First-principles data

[r2SCAN] Nb3HfMg4N8 (R-3m): shortest Nb–N distance = 2.17 angstrom, shortest Hf–N distance = 2.19 angstrom, shortest Mg–N distance = 2.21 angstrom
[r2SCAN] ReScBaO6 (P312): shortest Re–O distance = 1.88 angstrom, shortest Sc–O distance = 2.09 angstrom, shortest Ba–O distance = 2.70 angstrom
[r2SCAN+rVV10] La6Sb3P2Se (C2/m): shortest La–P distance = 3.03 angstrom, shortest La–Se distance = 3.12 angstrom, shortest La–Sb distance = 3.17 angstrom
[r2SCAN+U] Cu2H3F6 (C2/c): shortest H–F distance = 1.05 angstrom, shortest Cu–F distance = 2.01 angstrom
[r2SCAN] Zn5Au5La2 (Pmmm): Zn–Zn nearest-neighbor distance = 2.69 angstrom, shortest Au–Zn distance = 2.70 angstrom, shortest La–Au distance = 3.08 angstrom
[r2SCAN+U+rVV10] CrTlCs2I6 (Fm-3m): shortest Cr–I distance = 2.75 angstrom, shortest Tl–I distance = 3.23 angstrom, shortest Cs–I distance = 4.24 angstrom
[r2SCAN] Ga4Ni9Mn3 (P4/mmm): Ni–Ni nearest-neighbor distance = 2.46 angstrom, shortest Ni–Ga distance = 2.49 angstrom, shortest Mn–Ni distance = 2.51 angstrom
[r2SCAN] Ac2TlK3O6 (C2/m): shortest Tl–O distance = 2.39 angstrom, shortest Ac–O distance = 2.53 angstrom, shortest K–O distance = 2.75 angstrom